Calculated properties

At the DFT-r2SCAN level, L21 DyAg2In shows an elastic constant C$_{11}$ of 105 GPa, an elastic constant C$_{12}$ of 79.3 GPa and an elastic constant C$_{44}$ of 47.4 GPa.

At the r2SCAN+rVV10 level, C$_{12}$H$_{10}$ClIN$_2$ (P$\bar{1}$, No. 2) shows an elastic constant C$_{44}$ of 8.4 GPa, an elastic constant C$_{55}$ of 5.5 GPa, an elastic constant C$_{66}$ of 2.4 GPa, an elastic constant C$_{14}$ of -1.8 GPa, an elastic constant C$_{15}$ of -0.2 GPa and an elastic constant C$_{16}$ of -0.6 GPa.

According to DFT-r2SCAN, Nb$_2$CoGa$_3$ (P6$_3$/mmc, No. 194) has an elastic constant C$_{11}$ of 301 GPa, an elastic constant C$_{12}$ of 111 GPa, an elastic constant C$_{13}$ of 105 GPa, an elastic constant C$_{33}$ of 318 GPa and an elastic constant C$_{44}$ of 116 GPa.

According to DFT-r2SCAN, Sc$_4$GaSnN$_2$ (P$\bar{6}$m2, No. 187) has an elastic constant C$_{11}$ of 230 GPa, an elastic constant C$_{12}$ of 64.9 GPa, an elastic constant C$_{13}$ of 59.9 GPa, an elastic constant C$_{33}$ of 230 GPa and an elastic constant C$_{44}$ of 79.0 GPa.